Calculated properties

[r2SCAN] chalcopyrite SnCdP2 (No. 122): volumetric mass density = 4.77 g/cm³, energy relative to competing phases = -26 meV atom⁻¹, E_coh per atom = 2.95 eV per atom; vs measured: density 4.86 g/cm³ (chalcopyrite, from lattice constants)
[r2SCAN+rVV10 with HSE06 band edges] β-V2O5 (P21/m), Fe on V's site, site 2e at 0.2 0.25 0.4 (remark: further charges may be stable): (1+/0) level relative to the valence band maximum = 0.76 eV, (1+/0) level's depth below the conduction band minimum = 2.14 eV, (0/1−) level relative to the valence band maximum = 1.80 eV, (0/1−) level's depth below the conduction band minimum = 1.09 eV, (1−/2−) level relative to the valence band maximum = 2.69 eV, (1−/2−) level's depth below the conduction band minimum = 0.21 eV
[PBEsol] V4Nb (R-3m): bulk modulus K = 191 GPa
[HSE06] V2ZnMg3O8 (No. 166), +2.4% [0001] uniaxial strain: net magnetization = 0.14 μB per atom